| formula | space group | method | result |
|---|---|---|---|
| Al₄N₂AsSb | P-4m2, tetragonal | PBEsol | unit-cell volume (8 atoms) 132.5 Å³; volume per atom 16.56 Å³ |
| VLuH₄ | P4/mmm, tetragonal | r2SCAN | cell volume V 50.16 Å³; number of atoms in the cell 6; volume per atom 8.360 Å³ |
| zinc-blende BP | F-43m | PBEsol | conventional cell volume 92.44 Å³; number of atoms in the cell 8 |
| SnZr₂N | R-3m, rhombohedral | PBEsol | cell volume V (hexagonal axes, 12 atoms) 204.3 Å³ |
| In2CdF4 | I4/mmm | r2SCAN+rVV10 | cell volume (Z = 2) 255.8 Å³ |
| fcc caesium | - | r2SCAN | cell volume 497.9 Å³; number of atoms in the cell 4 |
| orthorhombic silicon(IV) selenide | Ibam, orthorhombic | r2SCAN+D3(BJ) | unit cell volume (Z = 4) 335.9 Å³; volume per atom 27.99 Å³ |
| PbS | P63/mmc | HSE06 | unit-cell volume (Z = 2) 107.7 Å³ |
| CaCs₂I₂Br₂ | I4/mmm, tetragonal | HSEsol | unit cell volume 604.7 Å³; number of atoms in the cell 14; volume per atom 43.19 Å³ |
| Zn₂Ge₂Sb₃P | C2, monoclinic | PET-OMat-S (machine-learned potential) | unit-cell volume (16 atoms) 432.7 Å³ |
| SnSi₁₃ | R3, rhombohedral | LDA | unit cell volume (hexagonal axes, Z = 3) 853.8 Å³ |
| NiPd₃Mn₄ | P4/mmm, tetragonal | MACE-MPA-0 (machine-learned potential) | unit cell volume 116.5 Å³; number of atoms in the cell 8 |
| rutile VO2 | P42/mnm | SCAN+rVV10 | volume of the unit cell 58.14 Å³; number of atoms in the cell 6 |
| Ga₅As₂Sb₃ | R3m, rhombohedral | PET-OMat-S (machine-learned potential) | unit cell volume (hexagonal axes) 825.8 Å³; number of formula units Z 3 |
| NbLiN₂ | Fdd2, orthorhombic | r2SCANh | unit-cell volume (32 atoms) 323.2 Å³; volume per atom 10.10 Å³ |
| InGaN2 | P3m1 | GFN1-xTB (tight binding) | volume of the unit cell 59.91 Å³; number of atoms in the cell 4; volume per atom 14.98 Å³ |
| MoWTa₂Ba₄O₁₂ | I4₁/amd, tetragonal | r2SCAN | unit-cell volume 1098 Å³; number of atoms in the cell 80; volume per atom 13.72 Å³ |
| Li₅NaO₆ | R32, rhombohedral | PBEsol | conventional cell volume (hexagonal axes) 331.2 Å³; number of atoms in the cell 36; volume per atom 9.199 Å³ |
| TlK₂RbBr₄ | P2/m, monoclinic | HSE06 | cell volume 309.8 Å³; number of formula units Z 1 |
| Nb₂BiTaLi₄O₁₂ | R3, rhombohedral | SevenNet-l3i5 (machine-learned potential) | conventional cell volume (hexagonal axes, Z = 3) 676.3 Å³ |
| NaMg4As3 | R-3m | r2SCAN | unit-cell volume (hexagonal axes, Z = 3) 555.6 Å³ |
| Mo₂TaCN₂ | P-6m2, hexagonal | rVV10 | conventional cell volume (Z = 1) 64.74 Å³ |
| RuLi₂ONCl₅ | Pmn2₁, orthorhombic | r2SCAN | cell volume 388.2 Å³; number of atoms in the cell 20 |
| HfNpCe₂N₆ | P2₁/c, monoclinic | r2SCAN | conventional cell volume (Z = 2) 274.6 Å³ |